Calculated properties

With r2SCAN, we obtain for the indium aluminum antimonide In5Al3Sb8 in R3m a crystallographic density D_x of 5.128 g/cc, a mean nearest-neighbour distance of 2.747 Å, a unit-cell parameter a of 4.533 Å, a unit-cell edge length c of 88.93 Å and a mean Sb-site bond distance (CN = 4) of 2.778 Å.
Calculations on a-Si0.66Ca0.34OxNy (N/(N+O) = 0.52) with r2SCAN+rVV10 (remark: a learned potential made the glass) yield a mass density ρ_m of 2.87 g/cc.
Calculations on TiGeAs in P4/nmm with r2SCAN yield a crystallographic density D_x of 6.52 g/cc, a ΔE vs. competing phases of 129 meV atom⁻¹, an E_coh per atom of 4.39 eV per atom and a total density of states (TDOS) at E_F of 0.35 per eV per atom.
With r2SCAN, we obtain for SrNi4P3 in P4/mmm a crystallographic density D_x of 5.76 g/cc, a ΔE vs. competing phases of 38 meV atom⁻¹, an E_coh per atom of 4.55 eV per atom and a total density of states (TDOS) at E_F of 0.60 per eV per atom.